Computed values

Ti2CN (P-3m1) by r²SCAN → basal-plane ρ$_{e}$-ph at room temperature 22.31 μΩ·cm, phonon resistivity ρ$_{ph}$ parallel to c at room temperature 41.16 μΩ·cm, electron-phonon coupling constant λ 0.520, conduction-electron mean free path at room temperature 7.268 nm
NbHf$_{2}$N$_{2}$ (No. 160) by r²SCAN → basal-plane ρ$_{e}$-ph at room temperature 59.67 μΩ·cm, phonon resistivity ρ$_{ph}$ parallel to c at room temperature 62.55 μΩ·cm, electron-phonon coupling constant λ 0.457, conduction-electron mean free path at room temperature 4.633 nm
GaNb$_{2}$ (No. 139) by GGA-PBEsol → basal-plane ρ$_{e}$-ph at room temperature 63.45 μΩ·cm, phonon resistivity ρ$_{ph}$ parallel to c at room temperature 25.73 μΩ·cm, electron-phonon coupling constant λ 0.585, conduction-electron mean free path at room temperature 2.567 nm
CuZnBa (No. 187) by r²SCAN → basal-plane ρ$_{e}$-ph at room temperature 22.36 μΩ·cm, phonon resistivity ρ$_{ph}$ parallel to c at room temperature 33.47 μΩ·cm, electron-phonon coupling constant λ 0.502, conduction-electron mean free path at room temperature 6.266 nm
Zn$_{6}$Ta$_{2}$Sc (No. 191) by GGA-PBEsol (remark: doubtful: differences from other cells or methods may come from unequal k-meshes, smearings or other settings) → basal-plane ρ$_{e}$-ph at room temperature 68.09 μΩ·cm, phonon resistivity ρ$_{ph}$ parallel to c at room temperature 44.25 μΩ·cm, electron-phonon coupling constant λ 0.630, conduction-electron mean free path at room temperature 3.063 nm